Simulation summary

formula; symmetry; theory; result
UAmS3; Pnma; DFT (r2SCAN); "minimum U–S interatomic distance 2.77 Å; minimum Am–S interatomic distance 2.82 Å"
ordered La3In0.75Ga0.25; P4/mmm; DFT (r2SCAN); "minimum La–Ga interatomic distance 3.49 Å; minimum La–La interatomic distance 3.49 Å; minimum La–In interatomic distance 3.57 Å"
ZrNb3S6; P6322; DFT (r2SCAN); "minimum Nb–S interatomic distance 2.49 Å; minimum Zr–S interatomic distance 2.59 Å"
Li2HoSbS4; P2/m; DFT (r2SCAN); "minimum Li–S interatomic distance 2.70 Å; minimum Ho–S interatomic distance 2.72 Å; minimum Sb–S interatomic distance 2.74 Å"